compound & space group & theory & unit-cell volume (hexagonal axes, Z = 3) [Å³] \\
\hline
In2MnGeO6 & R3 & r2SCAN+U & 345.3 \\